{"compound": "Mg3Ni3MnO8", "space_group": "R-3m", "method": "r2SCAN+U", "spin-spiral energy gain over the lowest collinear state [meV per magnetic atom]": 0.2}
{"compound": "Ba4TiIr2O12", "space_group": "R-3m, No. 166", "method": "r2SCAN meta-GGA", "spin-spiral energy gain over the lowest collinear state [meV per magnetic atom]": 2.2, "deviation from collinearity of the nearest mutually rotated spins in the spin spiral [deg]": 74}
{"compound": "trirutile NiTa2O6", "method": "r2SCAN+U", "spin-spiral energy gain over the lowest collinear state [meV per magnetic atom]": 0.0, "twist rate of the spin spiral [° per nm]": 0, "deviation from collinearity of the nearest mutually rotated spins in the spin spiral [deg]": 0.00}
{"compound": "MnPdAs", "space_group": "Pnma, No. 62", "method": "r2SCAN meta-GGA", "spin-spiral energy gain over the lowest collinear state [meV per magnetic atom]": 0.0, "twist rate of the spin spiral [° per nm]": 0, "deviation from collinearity of the nearest mutually rotated spins in the spin spiral [deg]": 0.00}